Q: What does PET-OMat-S (machine-learned potential) give for WBO4 in I-4 (remark: doubtful: it relaxed to a cell whose proportions differ from the given one's by over 8%)?
A: The stiffness matrix element C44 is 11.65 GPa, the ν_VRH is 0.149, the isotropic aggregate VP is 3.088 km s⁻¹, the speed of sound (shear waves, polycrystal) is 1.982 km s⁻¹ and the Debye temperature derived from elastic moduli is 258.7 K.

Task: estimate the r2SCAN+rVV10 result for the hexagonal Tb(10-10)/cubic BaZrO3(100) interface.
Answer: shortest nearest-neighbour distance across the interface 2.35 Å and potential step due to the interface dipole 1.36 eV

Q: What does r2SCAN+rVV10 give for Pm-3m Sr3BiN(110) on Fm-3m SrF2(111), fit 2?
A: The interfacial work of separation is 0.333 J m⁻², the shortest nearest-neighbour distance across the interface is 2.44 Å and the potential step due to the interface dipole is 0.253 eV.

Q: What does r²SCAN give for EuCu4As2 in R-3m?
A: The site-resolved magnetic moment (Eu) is 6.74 μ_B and the site-resolved magnetic moment (As) is -0.03 μ_B.

Task: estimate the r2SCAN+rVV10 shifted to the HSE06 gap result for C4H8N2O3 in P21/c.
Answer: static refractive index n(0) 1.62, electronic dielectric constant 2.62, refractive index at 589 nm 1.63, long-wavelength Δn 0.188, Δn(589 nm) 0.199 and Abbe number Vd 55

Q: What does r²SCAN give for NaAsTeO6(0001) surface in P-31c?
A: The valence band maximum below the vacuum level is 6.59 eV.

Q: What does HSE06 give for ZnTe in F-43m (-1.5% biaxial strain in the (001) plane, other dimensions held)?
A: The computed energy band gap is 2.39 eV.
Measurements on unstrained ZnTe (F-43m) find a band gap of 2.2 eV (approximate).

Q: What does r2SCAN+rVV10 give for AgIn3Sn2Se8 in R3m?
A: The Re(ε) at 633 nm is 8.1 and the optical dielectric constant (imaginary part, 633 nm) is 3.8.

Q: What does r²SCAN give for CSi7 in R-3m?
A: The V/N is 18.5 A^3/atom.

Task: estimate the PBEsol+DMFT at 600 K with a fixed double counting, paramagnetic result for Ti4N in Cmmm.
Answer: DMFT-calculated electronic gap of the paramagnet 0.0 eV, m*/m_band (DMFT) 1.20, DMFT electronic specific heat coefficient per formula unit 8.4 mJ/(mol K²), maximum root-mean-square z component of the instantaneous local moment in DMFT 1.62 μ_B and maximum single-axis long-lived local moment of the paramagnetic phase from DMFT 0.14 μ_B

Task: estimate the r²SCAN result for Y2RhPt3In2 in P3m1.
Answer: interband part of Im ε(ω) at a photon energy of 3 eV 10 and interband part of Im ε(ω) at a photon energy of 5 eV 8.4

Q: What does r2SCAN + spin-orbit coupling give for hole carriers in Dy(OH)2Cl in P21/m?
A: The absolute Seebeck coefficient S(T = 600 K) at doping level N = 1e+18 cm⁻³ is 700 uV/K, the absolute Seebeck coefficient S(T = 600 K) at doping level N = 1e+19 cm⁻³ is 502 uV/K, the absolute Seebeck coefficient S(T = 600 K) at doping level N = 1e+20 cm⁻³ is 309 uV/K and the absolute Seebeck coefficient S(T = 600 K) at doping level N = 1e+21 cm⁻³ is 147 uV/K.

Task: estimate the r²SCAN result for HfPt2Cu in Pmmn.
Answer: electric field gradient Vzz at Cu 4.07 ×10²¹ V/m² and EFG asymmetry (Cu) 0.02

Q: What does r2SCAN+rVV10 give for Rb2PaI5F in I4mm?
A: The magnetic moment is 0.00 μB per atom.

Q: What does r²SCAN give for Ti6VTe2 in P-62m?
A: The log-log slope of magnetic moment versus volume is 1.95 and the bulk modulus −V(∂P/∂V) is 113 GPa.

Q: What does HSE06 + spin-orbit coupling give for conduction electrons in Sc2O2Te in I4/mmm?
A: The (PF/τ)_max (300 K) is 10 ×10¹⁰ W/(m K² s), the (PF/τ)_max (600 K) is 20 ×10¹⁰ W/(m K² s) and the (PF/τ)_max (900 K) is 30 ×10¹⁰ W/(m K² s).